Simulation summary

When TiRuRhZn in P4mm is calculated with r2SCAN (remark: metallic, and in good metals electrons carry most of the heat), the B/G ratio is 2.35, the speed of sound (longitudinal) is 5.91 km s⁻¹, the transverse sound velocity is 3.08 km s⁻¹, the mean acoustic wave velocity is 3.44 km s⁻¹, the θD is 426 K and the minimum lattice thermal conductivity is 1.2 W/(m K). When Ba2InZrO6 in Fm-3m is calculated with r2SCAN (remark: metallic, and in good metals electrons carry most of the heat), the B/G ratio is 1.92, the speed of sound (longitudinal) is 5.90 km s⁻¹, the transverse sound velocity is 3.27 km s⁻¹, the mean acoustic wave velocity is 3.65 km s⁻¹, the θD is 439 K and the minimum lattice thermal conductivity is 1.1 W/(m K). When Ca3SnN in Pm-3m is calculated with r2SCAN (remark: metallic, and in good metals electrons carry most of the heat), the B/G ratio is 1.49, the speed of sound (longitudinal) is 5.52 km s⁻¹, the transverse sound velocity is 3.29 km s⁻¹, the mean acoustic wave velocity is 3.64 km s⁻¹, the θD is 379 K and the minimum lattice thermal conductivity is 0.82 W/(m K). We ran r2SCAN+rVV10 on GaBi in Fmmm (remark: metallic, and in good metals electrons carry most of the heat) and found that its B/G ratio is 8.02, its speed of sound (longitudinal) is 2.64 km s⁻¹, its transverse sound velocity is 0.86 km s⁻¹, its mean acoustic wave velocity is 0.98 km s⁻¹, its θD is 99 K and its minimum lattice thermal conductivity is 0.28 W/(m K).